Within PBEsol, AlRu2W (Fm-3m) (on the lattice of NbRu2Al) is found to have a N(E) within ~0.2 eV of EF of 1.199 states/eV per atom and an average Fermi velocity of 2.335 10⁵ m/s.